Computed values

Within r²SCAN+rVV10, KNa2BiI6 [C2] is found to have a conventional cell volume of 804.8 Å³ and a number of atoms in the cell of 20.
Within r2SCAN, Na3Cr4O8 [R-3m] is found to have a unit cell volume (hexagonal axes, 45 atoms) of 479.2 Å³.